| Compound | Space group | Method | Result |
|---|---|---|---|
| B1 zinc oxide | - | DFT (PBE) | volume of the unit cell 81.16 Å³; number of atoms in the cell 8; volume per atom 10.15 Å³ |
| 4H-silicon carbide | - | DFT (PBE) | volume of the unit cell 84.98 Å³; number of atoms in the cell 8 |
| trigonal Cr<sub>4</sub>Co<sub>2</sub>CAs | P-3m1, #164 | PET-OMat-S (machine-learned potential) | volume of the unit cell 90.00 Å³; number of atoms in the cell 8 |
| orthorhombic Ba<sub>3</sub>O<sub>2</sub>(O<sub>2</sub>) | Cmcm, #63 | r2SCAN meta-GGA | volume of the unit cell 543.8 Å³; number of atoms in the cell 28 |
| monoclinic indium monoselenide | - | r2SCAN+rVV10 | volume of the unit cell (8 atoms) 213.1 Å³ |
| Cr3Mo3Si2 | R32 | DFT (PBE) | volume of the unit cell (hexagonal axes) 317.0 Å³; number of formula units Z 3; volume per atom 13.21 Å³ |
| hexagonal SmLuO<sub>3</sub> | P6<sub>3</sub>cm, #185 | r2SCAN meta-GGA | volume of the unit cell 451.8 Å³; number of formula units Z 6 |
| orthorhombic Sc<sub>4</sub>SbTe<sub>3</sub> | Cmmm, #65 | MACE-MPA-0 (machine-learned potential) | volume of the unit cell (16 atoms) 412.3 Å³; volume per atom 25.77 Å³ |
| CaCl2-type tin dioxide | - | DFT (PBEsol) | volume of the unit cell 73.29 Å³; number of atoms in the cell 6 |
| trigonal Mo<sub>2</sub>Se<sub>3</sub>Te | P3m1, #156 | DFT-LDA | volume of the unit cell (6 atoms) 122.8 Å³ |
| tetragonal LaMn<sub>2</sub>SiP | I4mm, #107 | r2SCAN meta-GGA | volume of the unit cell 179.3 Å³; number of atoms in the cell 10; volume per atom 17.93 Å³ |
| RhSb3 | Im-3 | PBEsol, at 300 K with vibrations, on the crystal relaxed again in that | volume of the unit cell (32 atoms) 796.5 Å³ |
| Mn6SiC2F6 | P-31m | r2SCAN+rVV10 | volume of the unit cell 179.5 Å³; number of formula units Z 1 |
| BaCdTe2 | Cmc21 | vdW-DF-cx | volume of the unit cell 570.9 Å³; number of atoms in the cell 16 |
| hexagonal Zr<sub>2</sub>B<sub>2</sub>N | P-6m2, #187 | r2SCAN meta-GGA | volume of the unit cell (5 atoms) 55.85 Å³; volume per atom 11.17 Å³ |
| orthorhombic BPH<sub>5</sub>Br | Cmc2<sub>1</sub>, #36 | HSE06+D3 | volume of the unit cell 467.0 Å³; number of formula units Z 4 |